According to r2SCAN+rVV10 with HSE06 band edges, cubic AgBr(100) on a cubic BaSnO₃(100) substrate, lattice match 2 has a barrier height for holes going from AgBr to BaSnO₃ of 2.06 eV and a barrier height for electrons going from BaSnO₃ to AgBr of 1.42 eV.

At the r2SCAN+SOC level, a neutral native Cu interstitial in Zr₂Cu₂Si₂AsP in #99 (32-atom host supercell) shows a DOS within ~0.4 eV of EF of 0.219 states/eV per atom.

According to r2SCAN+rVV10, AgNb₂Se₄S₂ in #12 has a stiffness coefficient c46 of -2.5 GPa.

According to DFT-r2SCAN, Lu2Ru2O7 in Fd-3m has a shear modulus G of 99.1 GPa, a tensile modulus of 258 GPa, a Poisson's ratio ν of 0.30, a ρ of 8.69 g/cm^3, a bulk modulus B of 216 GPa and an elastic anisotropy index Aᵁ of 0.02.

According to DFT-PBEsol, Zr3Ru3GeSi2 in P-62m has an elastic stiffness coefficient c33 of 280.9 GPa, an elastic stiffness coefficient c44 of 121.1 GPa, a polycrystalline Poisson's ratio ν (Hill average) of 0.285, a longitudinal wave velocity of the polycrystalline aggregate of 6.434 km s⁻¹, a polycrystalline transverse sound velocity of 3.525 km s⁻¹ and a Debye temperature from elastic constants of 465.9 K.

According to DFT-r2SCAN, ScOs3B4 in Cmcm has a Sc-site Vzz of 2.88 ×10²¹ V/m², an EFG asymmetry (Sc) of 0.34, a modulus of the scandium nuclear quadrupole coupling e²Qq/h of 15.3 MHz and a highest-frequency Sc NQR line of 3.24 MHz.

According to DFT-r2SCAN, TaNiAs in Pnma has a Ta-site Vzz of 4.77 ×10²¹ V/m², an EFG asymmetry (Ta) of 0.71, a modulus of the tantalum nuclear quadrupole coupling e²Qq/h of 366 MHz, a highest-frequency Ta NQR line of 74.2 MHz, a Ni-site Vzz of 1.55 ×10²¹ V/m² and an EFG asymmetry (Ni) of 0.64.

At the r2SCAN+SOC level, p-type carriers in alpha-AuSe (remark: The undoped crystal's own electrons and holes change the coefficient by 10 μV/K or more up to 10²¹ per cm³ at 300 K, up to 10²¹ at 600 K and up to 10²¹ at 900 K, and the second set's often at heavier doping and lower temperature too. Those values, of which some even have their sign reversed, hang on the overlap, and on giving electrons and holes the same relaxation time. r2SCAN can close a real gap. HSE06 gives these bands no gap) shows an absolute Seebeck coefficient S(T = 600 K) at doping level N = 1e+18 cm⁻³ of -12 μV K⁻¹, an absolute Seebeck coefficient S(T = 600 K) at doping level N = 1e+19 cm⁻³ of -12 μV K⁻¹, an absolute Seebeck coefficient S(T = 600 K) at doping level N = 1e+20 cm⁻³ of -11 μV K⁻¹ and an absolute Seebeck coefficient S(T = 600 K) at doping level N = 1e+21 cm⁻³ of 6 μV K⁻¹.

According to r2SCAN+D4, a neutral P-on-Ga antisite in GaAlPSb in P-4m2 (32-atom cell, from the pure elements) has an E_form of 2.3 eV.

According to r2SCAN+rVV10, MoTeSe in #160 has a conduction-band effective mass of 0.62 m_e.

According to DFT-r2SCAN, Ba₂CaZn₃ intermetallic in #65 has an ε″ (interband, 0.5 eV) of 103, an ε″ (interband, 0.75 eV) of 50, an ε″ (interband, 1 eV) of 26, an ε″ (interband, 1.25 eV) of 16, an ε″ (interband, 1.5 eV) of 12 and an ε″ (interband, 2 eV) of 11.

According to r2SCAN+U, Fe3B7O13Cl in R3c (at 600 K) has a frequency below which phonons contribute 50% of κL in 100 nm grains of 84 cm-1 and a frequency below which phonons contribute 90% of κL in 100 nm grains of 445 cm-1.